{"formula": "Hg2Ta2O7 pyrochlore", "xc": "the study of doping limits (r2SCAN, against HSE06's band edges)", "p-type pinning energy relative to the VBM [eV]": 1.64, "n-type pinning energy below the CBM [eV]": -0.64}
{"formula": "AlxGa1−xP (x = 0.8125)–AlP heterointerface, pseudomorphic on Al0.5Ga0.5P(001)", "xc": "HSE06+SOC", "conduction band offset of the second layer with respect to the first layer [eV]": -0.105, "valence band offset of the first layer with respect to the second layer [eV]": 0.100, "computed band gap Eg of the first layer [eV]": 2.232, "computed band gap Eg of the second layer [eV]": 2.227}
{"formula": "Au3Cu2In", "sg": "No. 187", "xc": "PBEsol", "mean atomic volume [Å^3/atom]": 16}
{"formula": "Co3Ga2Ge2", "sg": "No. 71", "xc": "r2SCAN", "DOS at EF [per eV per atom]": 0.38}
{"formula": "RhPd3Te6", "sg": "No. 146", "case": "neutral Te monovacancy (site 1 of 2), 30-site supercell, all Δμ = 0 relative to the elemental phases", "xc": "TM", "remark": "doubtful: it includes the strain energy of another functional's geometry", "energy of formation [eV]": 1.7}
{"formula": "BaLaAg2", "sg": "P4/mmm", "xc": "r2SCAN", "plasma frequency [eV]": 3.95, "rms Fermi velocity ⟨v_F²⟩^(1/2) [×10⁵ m/s]": 4.02, "product of electrical resistivity ρ and carrier mean free path λ [×10⁻¹⁶ Ω m²]": 13.6, "minimum unscreened plasma frequency [eV]": 3.71, "largest intraband plasma frequency [eV]": 4.07, "electrical resistivity times electron mean free path (ρ·λ) for transport along the best axis [×10⁻¹⁶ Ω m²]": 13.0}
{"formula": "ordered W0.5Mo0.5Se2", "sg": "No. 160", "xc": "LDA", "heat of formation [eV/atom]": -0.7}
{"formula": "CuAl", "sg": "No. 221", "xc": "r2SCAN", "ε1 at 633 nm": -24, "imaginary part of the dielectric constant at a wavelength of 633 nm": 39}
{"formula": "ordered Ta0.5Nb0.5", "sg": "No. 141", "xc": "PBEsol", "computed band gap [eV]": 0.0}
{"formula": "ordered CdTe0.75S0.25", "sg": "No. 25", "xc": "r2SCAN", "Fröhlich polaron binding energy Ep (hole) [meV]": 18, "Fröhlich polaron binding energy Ep (electron) [meV]": 8}
{"formula": "ScRu3Be2Al6", "sg": "No. 191", "case": "(11-21) surface plane", "xc": "PBEsol", "surface formation energy [J/m^2]": 2.0}
{"formula": "CdZn2S3", "sg": "No. 9", "case": "Al substituting for Zn, at (0.0, 0.42, 0.0) on Wyckoff site 4a, growth optimized to form this defect", "xc": "r2SCAN with HSE06 band edges", "ΔHf (EF = E_VBM + Eg/2) [eV]": -0.46}
{"formula": "CsCl-type MgRh", "sg": "No. 221", "xc": "r2SCAN", "bulk modulus B [GPa]": 129}
{"formula": "SrCuP", "sg": "No. 194", "xc": "r2SCAN+SOC", "remark": "The undoped crystal's own electrons and holes change the coefficient by 10 μV/K or more up to 10²⁰ per cm³ at 300 K, up to 10²⁰ at 600 K and up to 10²⁰ at 900 K, and the second set's often at heavier doping and lower temperature too. Those values hang on the overlap, and on giving electrons and holes the same relaxation time. r2SCAN can close a real gap. HSE06 gives these bands a gap of 0.35 eV", "σaa/τ at zero doping and T = 300 K [×10¹⁸ per Ω m s]": 11, "σaa/τ at zero doping and T = 600 K [×10¹⁸ per Ω m s]": 18, "σaa/τ at zero doping and T = 900 K [×10¹⁸ per Ω m s]": 25, "ratio of c-axis electrical conductivity to relaxation time at 300 K without doping [×10¹⁸ per Ω m s]": 2.3, "ratio of c-axis electrical conductivity to relaxation time at 600 K without doping [×10¹⁸ per Ω m s]": 3.6, "ratio of c-axis electrical conductivity to relaxation time at 900 K without doping [×10¹⁸ per Ω m s]": 5.1}
{"formula": "Ca2MgAgN", "sg": "No. 123", "xc": "r2SCAN", "remark": "metallic, and in good metals electrons carry most of the heat", "Pugh ratio (K/G)": 1.81, "longitudinal acoustic velocity [km/s]": 5.31, "speed of sound (transverse waves) [km/s]": 2.99, "Debye sound velocity vD [km/s]": 3.33, "Debye temperature [K]": 362, "minimum lattice thermal conductivity [W/(m K)]": 0.84}
{"formula": "Ta5Nb2Co6", "sg": "No. 166", "xc": "r2SCAN", "DOS(EF) (with SOC) [per eV per atom]": 0.90, "E_coh (SOC) [eV/atom]": 6.15}
{"formula": "Mg8PtIn2", "sg": "No. 71", "xc": "r2SCAN", "intensity reflection coefficient at 450 nm [%]": 75, "intensity reflection coefficient at 550 nm [%]": 74, "intensity reflection coefficient at 633 nm [%]": 71, "intensity reflection coefficient at 650 nm [%]": 70}
{"formula": "In6P4SbAs", "sg": "No. 8", "case": "+3% (010) biaxial strain", "xc": "r2SCAN", "frequency of the lowest Γ-point optical mode (negative values denote imaginary frequencies) [1/cm]": 38.82}
{"formula": "PdSn/InAlAs2(110) stack", "xc": "r2SCAN", "energy per unit interface area [J/m^2]": 0.67}
{"formula": "NiPt2", "sg": "No. 164", "case": "(0001) surface plane, slab: large", "xc": "r2SCAN", "ΔE_H* (r2SCAN) [eV]": -0.07, "E_ads of OOH (r2SCAN) [eV]": 4.21, "ΔE(H*) − ΔE(OOH*) computed with r2SCAN [eV]": -4.27}
{"formula": "Mg2IrSi", "sg": "P63/mmc", "xc": "r2SCAN", "mean atomic volume [Å^3/atom]": 17}
{"formula": "YCuS2", "sg": "No. 10", "case": "at a temperature of 300 K", "xc": "r2SCAN", "phononic part of the thermal conductivity [W/(m K)]": 2.4, "κL (isotopically pure) [W/(m K)]": 2.5, "lattice thermal conductivity κL for 100 nm grains [W/(m K)]": 1.6, "lattice thermal diffusivity [mm²/s]": 1.3, "heat capacity at constant volume (Cv) [MJ/(m³ K)]": 1.87, "heat-capacity-weighted anharmonic phonon linewidth as a percentage of frequency": 3.9}
{"formula": "ordered Hf0.75Zr0.25S2", "sg": "No. 166", "xc": "r2SCAN+rVV10", "Pugh ratio (K/G)": 1.79, "longitudinal acoustic velocity [km/s]": 3.50, "speed of sound (transverse waves) [km/s]": 1.98, "Debye sound velocity vD [km/s]": 2.21, "Debye temperature [K]": 231, "minimum lattice thermal conductivity [W/(m K)]": 0.51}
{"formula": "Mo3PtGeSi3", "sg": "No. 99", "case": "same cell size and shape as Ru3PtGeSi3", "xc": "AM05", "DOS within ~0.2 eV of EF [states/eV per atom]": 0.708}